At the r²SCAN+rVV10 level, Zr<sub>4</sub>TaN<sub>4</sub> (No. 87) shows a bulk modulus of 249 GPa.

At the r2SCAN level, ZrVW (No. 74) shows a nearest neighbours (V–W) of 2.64 Å, a nearest neighbours (W–W) of 2.64 Å and a nearest neighbours (Zr–W) of 3.09 Å.

According to r2SCAN, Y<sub>2</sub>MgTiN (No. 123) has an interband ε2 (0.5 eV) of 35, an interband ε2 (0.75 eV) of 21, an interband ε2 (1 eV) of 20, an interband ε2 (1.25 eV) of 18, an interband ε2 (1.5 eV) of 15 and an interband ε2 (2 eV) of 15.

At the MACE-MPA-0 (machine-learned potential) level, CoPt<sub>5</sub> (No. 123) shows a lowest optical phonon at the zone centre (negative if imaginary) of 53.86 cm⁻¹.

At the HSE06 level, a neutral missing oxygen atom (next to 1 Ir) in Ba<sub>3</sub>CaIr<sub>2</sub>O<sub>9</sub> (No. 164) (30-atom simulation cell, with respect to the elemental phases) (remark: doubtful: it includes the strain energy of another functional's geometry) shows a formation energy of 2.69 eV.

According to r2SCAN, Y4AuSe2S (P2/m) has a mean interband ε2 from 800 to 2500 nm of 22.

According to r²SCAN with spin–orbit coupling, p-type transport in La<sub>2</sub>B<sub>4</sub>O<sub>9</sub> (No. 2) (remark: The holes are so heavy that they may hop rather than move in bands, which the calculation assumes) has a Seebeck coefficient at 900 K (doping 1e+18 per cm³) of 822 μV/K, a Seebeck coefficient at 900 K (doping 1e+19 per cm³) of 624 μV/K, a Seebeck coefficient at 900 K (doping 1e+20 per cm³) of 426 μV/K and a Seebeck coefficient at 900 K (doping 1e+21 per cm³) of 229 μV/K.

At the r2SCAN level, CoPtZn2 (P4/mmm) shows a states at the Fermi level per eV per atom of its element (Co 3d) of 0.40, a states at the Fermi level per eV per atom of its element (Pt 5d) of 0.19 and a states at the Fermi level per eV per atom of its element (Zn 3d) of 0.009.

According to r2SCAN, Y<sub>3</sub>CoIn<sub>3</sub>Ge<sub>2</sub> (No. 189) has a states at the Fermi level of 0.24 per eV per atom.

At the r2SCAN level, Fe<sub>3</sub>RhIr<sub>6</sub> (No. 11) shows a states at the Fermi level of 0.73 per eV per atom.

According to r2SCAN, Zr3CN2 (P-3m1) has a resistivity at 300 K of 16.0 μΩ cm.

According to r²SCAN+rVV10, LaInTe<sub>2</sub> (No. 166) has a distance to the next valence band of 1.50 eV.

According to r2SCAN, Rb<sub>2</sub>PbP<sub>2</sub>O<sub>7</sub> (No. 15) has an electrons per atom (filled shells, P 3p) of 1.1, a band centre from the valence band top (filled shells, P 3p) of -5.10 eV, an electrons per atom (filled shells, O 2p) of 5.1 and a band centre from the valence band top (filled shells, O 2p) of -2.77 eV.

At the rVV10 level, Mg<sub>3</sub>Sc<sub>4</sub>Ta (No. 123) (remark: doubtful: it includes the strain energy of another functional's geometry) shows a formation energy of 0.02 eV per atom.

According to HSE06 with spin–orbit coupling, electrons as charge carriers in RbF·H<sub>2</sub>O (No. 62) has a Seebeck coefficient at 900 K (doping 1e+18 per cm³) of -548 μV/K, a Seebeck coefficient at 900 K (doping 1e+19 per cm³) of -352 μV/K and a Seebeck coefficient at 900 K (doping 1e+20 per cm³) of -167 μV/K.

According to r2SCAN, the Sc-Ir-Bi compound Sc₄IrBi₂ (I4/mcm) has a states at the Fermi level per eV per atom of its element (Sc 3d) of 0.36, a states at the Fermi level per eV per atom of its element (Ir 5d) of 0.054, a states at the Fermi level per eV per atom of its element (Bi 6s) of 0.003 and a states at the Fermi level per eV per atom of its element (Bi 6p) of 0.20.